{"compound": "IrLaGeO", "space_group": "P4/nmm", "method": "r²SCAN", "unit cell volume [Å³]": 147.8, "number of atoms in the cell": 8}
{"compound": "WHCl₆", "space_group": "P-1", "method": "r2SCAN+U+rVV10", "cell volume [Å³]": 182.3, "number of atoms in the cell": 8}
{"compound": "Cd4TeSe3", "space_group": "P-43m", "method": "r²SCAN", "unit cell volume [Å³]": 243.0, "number of formula units Z": 1}
{"compound": "CoZr₆Se₂", "space_group": "P-62m", "method": "SevenNet-l3i5 (machine-learned potential)", "unit cell volume (9 atoms) [Å³]": 176.0}